Simulation summary

Calculations on Cu(111)/Mg2SiO4(100) with r²SCAN+rVV10 (remark: this method failed a lab check: a work of adhesion's change between two substrates) yield an interfacial cleavage energy of 0.84 J m-2, a work of adhesion (capped at twice the metal surface energy) of 0.84 J m-2 and a Young's contact angle of 123 degrees.

With r²SCAN+rVV10, we obtain for C5H9NOS [P21/c, monoclinic] an effective electron mass at 6° to the c direction of 1.6 m₀, an effective mass of conduction electrons along a direction inclined 6° to the reciprocal lattice vector a* of 4.7 m₀ and an electron effective mass along the b axis of 16 m₀.